Calculated properties

As2BeSi in Pmc21, carriers: holes by a model fitted to full electron-phonon transport (PBEsol, on bands fitted to HSE06's, with spin-orbit coupling) → optimised power factor S²σ for hole doping (directional mean, model calibrated on full matrix elements) 27 μW/(cm K²)